- Ti₂Si₂SeS in #99: r2SCAN shear modulus 75 GPa, Young's modulus of elasticity 184 GPa
- Hf2GaC in P63/mmc: HSEsol average DOS within approximately ±0.2 eV of the Fermi level 0.213 states/eV per atom
- Au₆AlGe in #139: r2SCAN CIE L* 85, CIELAB a* (+ red, − green) 0.00, b* 6, C* 6
- Pd₃Cu₂In₂ in #166, (0001) in-plane biaxial strain of +1%: r2SCAN average volume per atom 16.0 Å³ per atom